compound, symmetry, case, functional, remark, result
zinc sulfide, -, "palladium hopping between interstitial positions, zinc-blende, neutral charge state", RPA+ on HSE06's orbitals, this method missed its lab check, barrier to long-range migration in 3D 0.45 eV
wurtzite-stannite Ag2HgSnSe4, -, "V(Ag) migration, path: the easiest", r²SCAN+rVV10 on a learned potential's paths, -, Em 0.60 eV
gallium arsenide, -, "carbon hopping between interstitial positions, zinc-blende, neutral charge state, unpaired electrons: 2", CCSD(T) embedded in RPA+, "The search reached its limit of time before it had tried every likely hop, so a lower path is likelier than usual; If the spin changes on the way, to 0 unpaired electrons, the barrier in r2SCAN could be as low as 0.86 eV; If the spin changes on the way, to 0 unpaired electrons, the barrier in HSE06 could be as low as 0.87 eV; The region's orbitals weren't clearly set apart from the rest in both structures, so the two regions may not be alike", barrier to long-range migration in 3D 1.12 eV
SiGe, -, "cobalt hopping between interstitial positions, ordered zinc-blende, 1+ charge state, unpaired electrons: 2", HSE06, -, barrier to long-range migration in 3D 0.76 eV
La3NbO7, Cmcm, "La migration by the vacancy mechanism, charge: 3, path: the easiest", HSE06 on a learned potential's paths, -, Em 1.74 eV
Y3Al5O12, Ia-3d, "Ta migration by the interstitial mechanism, garnet, charge +5", r²SCAN, "In r2SCAN a form with the displaced host atom further from the guest, or the host further rearranged, lies up to 0.5 eV below the lowest compact form", E_mig for 3D diffusion 2.06 eV
rhombohedral magnesium cyanamide, R-3m, "V(Mg) migration, ion charge: 2, path: the easiest", r²SCAN on a learned potential's paths, -, Em 1.28 eV
cubic cuprous oxide, Pn-3m, "magnesium hopping between interstitial positions, cuprite, 2+ charge state", r²SCAN, "The lowest form's or the saddle's largest moves, in the smaller cell and then in HSE06, add up to over 0.8 Å, so HSE06's value is less sure", E_mig for 3D diffusion 0.39 eV
cadmium telluride, -, "gold hopping between interstitial positions, zinc-blende, 1+ charge state", RPA+ on HSE06's orbitals, this method missed its lab check, barrier to long-range migration in 3D 0.48 eV
orthorhombic La5Ge6, Cmmm, "germanium hopping between interstitial positions, path: the easiest", r²SCAN on a learned potential's paths, -, Em 0.21 eV
tetragonal zirconium silicate, I4_1/amd, "lithium hopping between interstitial positions, zircon-type, 1+ charge state", r²SCAN, -, migration barrier height along [0 0 1] 0.07 eV; upper bound to the energy barrier for migration in three dimensions 1.57 eV
hexagonal beryllium oxide, P6_3mc, "migration of the Na(Be)–V(Be) pair, wurtzite, 3- charge state", HSE06, "The guest and the vacancy have formal charges of one sign, so they may repel, and be kept together only by the definition", migration barrier in the (0 0 1) plane 1.89 eV
indium oxide, -, "iron hopping between interstitial positions, bixbyite, 3+ charge state, unpaired electrons: 5", HSE06, this method missed its lab check, barrier to long-range migration in 3D 1.11 eV
cubic germanium, Fd-3m, "oxygen hopping between interstitial positions, diamond-cubic, neutral charge state", r²SCAN, At the highest saddle the closed shell isn't the lowest electronic state, E_mig for 3D diffusion 2.07 eV
hexagonal boron nitride, P6_3/mmc, "migration of the As(N)–V(N) pair, hexagonal, 1+ charge state", HSE06, -, migration barrier in the (0 0 1) plane 5.33 eV; highest transition state energy for dopant hopping 3.83 eV